{"formula": "In3AgCs2F12", "sg": "R-3m", "xc": "G₀W₀@r²SCAN", "theoretical band gap by G0W0 [eV]": 5.81}
{"formula": "BeHg4Se5", "sg": "I-4", "case": "interstitial beryllium (Be_{i}), in the growth that favours it most", "xc": "r²SCAN+rVV10 with HSE06 band edges", "remark": "further charges may be stable", "formation energy with Fermi level in mid gap [eV]": 0.80}
{"formula": "Mn2Ge(10-10) surface", "sg": "P6_3/mmc", "case": "3.6 Å film", "xc": "HSE06", "remark": "doubtful: it includes the strain energy of another functional's geometry", "surface energy [J/m2]": 0.64}
{"formula": "Ca2YBiO6", "sg": "R3", "xc": "r2SCAN", "rms displacement along one axis at 298 K (Ca) [Å]": 0.081, "rms displacement along one axis at 298 K (Y) [Å]": 0.066, "rms displacement along one axis at 298 K (Bi) [Å]": 0.058, "rms displacement along one axis at 298 K (O) [Å]": 0.086}
{"formula": "Ni5Sb2", "sg": "C2/m", "xc": "r2SCAN", "plasma frequency [eV]": 4.24, "rms Fermi velocity [×10⁵ m/s]": 3.54, "resistivity times mean free path [×10⁻¹⁶ Ω m²]": 10.2, "lowest plasma frequency [eV]": 3.83, "highest plasma frequency [eV]": 4.53, "resistivity times mean free path along best axis [×10⁻¹⁶ Ω m²]": 9.38}
{"formula": "amorphous tin gallium zinc oxide (Ga/(Sn+Ga+Zn) = 0.13, Zn/(Sn+Ga+Zn) = 0.09)", "xc": "r²SCAN+rVV10", "remark": "a learned potential made the glass; this method failed its lab check; its conductivities tend to be low", "Allen-Feldman thermal conductivity (100 K) [W/(m K)]": 0.440, "Allen-Feldman thermal conductivity (150 K) [W/(m K)]": 0.591, "Allen-Feldman thermal conductivity (200 K) [W/(m K)]": 0.696, "Allen-Feldman thermal conductivity (250 K) [W/(m K)]": 0.771, "Allen-Feldman thermal conductivity (400 K) [W/(m K)]": 0.888, "Allen-Feldman thermal conductivity (500 K) [W/(m K)]": 0.924}
{"formula": "filled skutterudite Fe4CeP12", "sg": "Im-3", "xc": "r2SCAN", "volume [Å³/atom]": 13.8}
{"formula": "BePd on top of c-BN(110)", "xc": "r2SCAN", "interface energy [J/m²]": 3.77}
{"formula": "cadmium diphosphide", "sg": "P4_32_12", "lab value": "CdP2 (phase not stated): band gap 2.02 eV", "xc": "HSE06", "theoretical band gap [eV]": 0.12}
{"formula": "LaBr2Cl(10-1) surface", "sg": "P2_1/m", "xc": "r²SCAN+rVV10", "surface energy [J/m2]": 0.26}
{"formula": "C28H28Cl2Sn2", "sg": "P-1", "xc": "r²SCAN+rVV10", "energy of formation [eV/atom]": -0.04}
{"formula": "Ba2GaTiSe5", "sg": "Cmc21", "xc": "r²SCAN+rVV10", "mean spins with what they induce (Ti) [μB]": 1}
{"formula": "CuRh2Zr3", "sg": "Cmmm", "xc": "r2SCAN", "field gradient Vzz (Rh) [×10²¹ V/m²]": -2.31, "field gradient's asymmetry (Rh)": 0.88, "field gradient Vzz (Cu) [×10²¹ V/m²]": -2.60, "field gradient's asymmetry (Cu)": 0.03, "quadrupole coupling size (Cu) [MHz]": 13.8, "highest NQR line (Cu) [MHz]": 6.92}
{"formula": "Al2Au8Si", "sg": "Immm", "xc": "r2SCAN", "remark": "elastically unstable", "elastic constant (C11) [GPa]": 192, "elastic constant (C12) [GPa]": 112, "elastic constant (C13) [GPa]": 128, "elastic constant (C22) [GPa]": 124, "elastic constant (C23) [GPa]": 81.6, "elastic constant (C33) [GPa]": 105}
{"formula": "Sc2SeS2(011) surface", "sg": "Immm", "xc": "r²SCAN+rVV10", "surface ionization energy [eV]": 6.20}
{"formula": "NaErS2", "sg": "R-3m", "case": "Na on Er's site", "xc": "r²SCAN with HSE06 band edges", "unpaired electrons outside 4f shells (charge 0)": 0.00, "unpaired electrons outside 4f shells (charge -1)": 1, "unpaired electrons outside 4f shells (charge -2)": 0.00}
{"formula": "MoTi", "sg": "Amm2", "xc": "r2SCAN", "plasma frequency [eV]": 4.38, "rms Fermi velocity [×10⁵ m/s]": 3.56, "resistivity times mean free path [×10⁻¹⁶ Ω m²]": 10.1, "lowest plasma frequency [eV]": 3.64, "highest plasma frequency [eV]": 5.13, "resistivity times mean free path along best axis [×10⁻¹⁶ Ω m²]": 7.74}
{"formula": "SnHgAg2S3Se", "sg": "Pm", "xc": "PBEsol", "remark": "doubtful", "refractive index at 589 nm": 2.621}
{"formula": "SnCdCu2SeTe3", "sg": "Cm", "case": "+3% uniaxial strain along [010]", "xc": "r2SCAN", "lowest optical phonon at the zone centre (negative if imaginary) [cm⁻¹]": 44.81}
{"formula": "CuPt3La2Si4(112) surface", "sg": "P-4m2", "case": "PtSi termination above La2PtCuSi2", "xc": "r2SCAN", "surface energy [J/m2]": 1.32}
{"formula": "Zn2AgZr", "sg": "Fm-3m", "xc": "PBEsol", "energy of formation [eV/atom]": -0.20}
{"formula": "AlPt2Mg", "sg": "P4/mmm", "xc": "HSE06", "remark": "doubtful: it includes the strain energy of another functional's geometry", "energy of formation [eV/atom]": -1.13}
{"formula": "amorphous SiBN (atomic ratio Si:B:N = 77:5:18, ρ = 2.387 g/cm³)", "xc": "r²SCAN+rVV10", "remark": "a learned potential made the glass", "harmonic heat capacity (100 K) [J/(g K)]": 0.267, "harmonic heat capacity (150 K) [J/(g K)]": 0.436, "harmonic heat capacity (200 K) [J/(g K)]": 0.567, "harmonic heat capacity (250 K) [J/(g K)]": 0.664, "harmonic heat capacity (300 K) [J/(g K)]": 0.735, "harmonic heat capacity (400 K) [J/(g K)]": 0.828}
{"formula": "Ni5PdCo", "sg": "R3m", "xc": "PBEsol", "lattice constant a [Å]": 2.516, "lattice constant c [Å]": 42.61, "density [g/cm³]": 9.788, "mean distance to the nearest neighbour [Å]": 2.450, "shortest distance between two atoms [Å]": 2.433}